DFT results

At the r2SCAN+rVV10 level, fluorite-type HgF2(111) grown on β-ZrMo2O8(20-1), fit 2 shows a work of separation W_sep of 1.30 J m⁻², a shortest film–substrate distance of 2.01 Å and a potential step due to the interface dipole of -1.18 eV.
According to r2SCAN+rVV10, Cu(001) on CdF2(110) (fluorite structure) (remark: this method failed a lab check: a work of adhesion's change between two substrates) has a work of separation W_sep of 1.12 J m⁻², a work of adhesion Wad (at most 2γ_metal) of 1.12 J m⁻² and a contact angle θ of 116 degrees.
According to r2SCAN+rVV10, cubic CdS(110) grown on tetragonal AlInAs2(100) [zincblende (110)] has a work of separation W_sep of 1.56 J m⁻², a shortest film–substrate distance of 2.31 Å and a potential step due to the interface dipole of -0.123 eV.
According to r2SCAN+rVV10, I4/mmm MoSi2(110) on Fd-3m HfW2(111) has a work of separation W_sep of 5.07 J m⁻², a shortest film–substrate distance of 2.58 Å and a work function of MoSi2 minus that of HfW2 of -0.920 eV.
At the r2SCAN+rVV10 level, cubic TiC(100) grown on fcc Pt(100) shows a work of separation W_sep of 3.79 J m⁻², a shortest film–substrate distance of 2.07 Å and a work function of TiC minus that of Pt of -1.18 eV.
According to r2SCAN+rVV10, Pnnm RuAs2(101) on Fmmm Rb2P3(011) has a work of separation W_sep of 1.01 J m⁻², a shortest film–substrate distance of 2.40 Å and a potential step due to the interface dipole of 2.77 eV.
At the r2SCAN+rVV10 level, F-43m DyNiSb(110) on Fm-3m Mg2Ge(110) shows a work of separation W_sep of 1.81 J m⁻², a shortest film–substrate distance of 2.43 Å and a potential step due to the interface dipole of -0.0226 eV.
At the r2SCAN+rVV10 level, tetragonal Ba3SiO5(112) grown on cubic Xe(110) shows a work of separation W_sep of 0.23 J m⁻², a shortest film–substrate distance of 3.43 Å and a potential step due to the interface dipole of -0.32 eV.
At the r2SCAN+rVV10 level, tetragonal Ni2B(110) grown on rock-salt KI(100) (remark: this method failed a lab check: work of separation) shows a work of separation W_sep of 0.727 J m⁻².
According to r2SCAN+rVV10, the Re(0001)/Si-terminated W5Si3(110) (W5Si3 type) interface has a work of separation W_sep of 4.35 J m⁻², a work of adhesion Wad (at most 2γ_metal) of 4.35 J m⁻², a contact angle θ of 69 degrees and an interface spacing of 1.75 Å.
At the r2SCAN+rVV10 level, hexagonal WC(11-20) grown on cubic YbHg(111) shows a work of separation W_sep of 2.52 J m⁻², a shortest film–substrate distance of 2.28 Å and a work function of WC minus that of YbHg of 1.98 eV.
At the r2SCAN+rVV10 level, cubic La(111) grown on hexagonal AlN(10-10) (remark: this method failed a lab check: work of separation) shows a work of separation W_sep of 2.51 J m⁻².
At the r2SCAN+rVV10 level, the Ir(001)/Hf-terminated SrHfO3(101) (orthorhombic perovskite type) interface (remark: this method failed a lab check: a work of adhesion's change between two substrates) shows a work of separation W_sep of 1.97 J m⁻², a work of adhesion Wad (at most 2γ_metal) of 1.97 J m⁻² and a contact angle θ of 116 degrees.
According to r2SCAN+rVV10, hexagonal NiSb(10-11) grown on cubic SiC2N4(110) (remark: this method failed a lab check: work of separation) has a work of separation W_sep of 0.54 J m⁻².
At the r2SCAN+rVV10 level, Pnma Cr3C(010) on P21/c Ba3As14(011) (remark: this method failed a lab check: work of separation) shows a work of separation W_sep of 3.50 J m⁻².
According to r2SCAN+rVV10, hexagonal Ti(0001) grown on rock-salt KI(100) (remark: this method failed a lab check: work of separation) has a work of separation W_sep of 0.596 J m⁻².